| Crystal | Space group | Functional | Result |
|---|---|---|---|
| Bi<sub>2</sub>FeY<sub>6</sub> | P-62m | r2SCAN | cell volume (Z = 1) 255.8 Å³; volume per atom 28.42 Å³ |
| Ta<sub>2</sub>TiZrSi<sub>2</sub> | P4mm | r²SCAN-L | volume of the unit cell 104.6 Å³; number of atoms in the cell 6; volume per atom 17.43 Å³ |